Computed values

At the r2SCAN level, MgCdO2 [Pna21] shows a shear elastic modulus of 32 GPa and a Young's modulus E of 88 GPa.
According to r2SCAN+rVV10, C4H12Cl4FeP [P63mc] has a shear elastic modulus of 4.9 GPa, a Young's modulus E of 12.3 GPa, a Poisson's ratio of 0.26, a D_calc of 1.64 g/cc, an incompressibility K of 8.6 GPa and a universal elastic anisotropy index of 0.07.